{"formula": "10H-SiC", "sg": "P3m1", "xc": "DFT (r2SCAN)", "largest longitudinal e [C/m²]": 0.07, "largest longitudinal d [pC/N]": 0.1, "largest shear d [pC/N]": 0.1, "size of hydrostatic d [pC/N]": 0.1, "largest longitudinal g [mV m/N]": 1.5, "largest thickness coupling k2 [%]": 0.0}
{"formula": "C8H15B9O2Ru", "sg": "P21", "xc": "r2SCAN+rVV10", "nearest neighbours (H–C) [Å]": 1.08, "nearest neighbours (C–O) [Å]": 1.14, "nearest neighbours (H–B) [Å]": 1.18, "nearest neighbours (C–C) [Å]": 1.39, "nearest neighbours (Ru–C) [Å]": 1.89}
{"formula": "LuPt5", "sg": "P6/mmm", "xc": "SCAN", "remark": "doubtful: it includes the strain energy of another functional's geometry", "energy of formation [eV/atom]": -0.73}
{"formula": "C16H16ClNO4", "sg": "No. 9", "xc": "r2SCAN+rVV10", "electron mass (at 8° from c) [m_e]": 5.2, "electron mass (at 8° from the normal to the bc plane) [m_e]": 31}
{"formula": "HgZn3S4", "sg": "Pmn21", "case": "(010) surface, ending in Zn2S2 over S, from the bulk band edges", "xc": "DFT (r2SCAN)", "surface electron affinity [eV]": 4.45}
{"formula": "K2AuPuO6", "sg": "No. 139", "xc": "DFT (r2SCAN)", "electron mass (in the ab plane) [m_e]": 2.9}
{"formula": "ZnCoAl4O8", "sg": "No. 216", "xc": "r2SCAN+U", "isochoric specific heat at 298 K [J/(g K)]": 0.655}
{"formula": "VAu", "sg": "No. 11", "xc": "PBEsol+DMFT", "largest lasting moment of a d shell in the paramagnet [μB]": 0.356, "largest instantaneous moment of a d shell [μB]": 1.961, "mass enhancement of the quasiparticles": 1.331}
{"formula": "YAu3", "sg": "Pmmn", "xc": "vdW-DF3-opt2", "lattice constant a [Å]": 5.007, "lattice constant b [Å]": 6.141, "lattice constant c [Å]": 5.114}
{"formula": "Cs2PuI6", "sg": "No. 225", "xc": "hybrid DFT (HSE06)", "theoretical least direct gap [eV]": 1.39}
{"formula": "Zr2TiS6", "sg": "P-3m1", "case": "N substituting for S (site 2 of 3), 1 in 24", "xc": "MACE-MPA-0+D3(BJ) (machine-learned potential)", "substitution energy [eV]": 0.94}
{"formula": "Sc4SnCSb", "sg": "No. 63", "case": "121Sb Mössbauer spectrum", "xc": "DFT (r2SCAN)", "isomer shift against InSb (Sb) [mm/s]": 1.66, "quadrupole coupling (Sb) [mm/s]": 2.56, "field gradient Vzz (Sb) [×10²¹ V/m²]": -5.85, "field gradient's asymmetry (Sb)": 0.03}
{"formula": "C1b MnNiSb", "xc": "DFT (r2SCAN)", "energy of formation [eV/atom]": -0.38}
{"formula": "Rh2PtSn4", "sg": "C2/m", "xc": "DFT (r2SCAN)", "electrons per atom (filled shells, Sn 5p)": 2.4, "band centre from the Fermi level (filled shells, Sn 5p) [eV]": -3.28}
{"formula": "tetragonal Y2BiO2 (103) covered by hexagonal PtSb (10-11)", "xc": "r2SCAN+rVV10", "work of separation [J/m²]": 1.43, "shortest distance across [Å]": 2.15, "contact potential [eV]": 1.39}
{"formula": "Ag2ZnSiO4", "sg": "No. 82", "xc": "r2SCAN shifted to the HSE06 gap", "refractive index at long wavelengths": 1.92, "electronic permittivity": 3.69, "refractive index at 589 nm": 1.99, "birefringence at long wavelengths": 0.017, "birefringence at 589 nm": 0.027, "onset of direct absorption at 1 per μm [eV]": 2.60}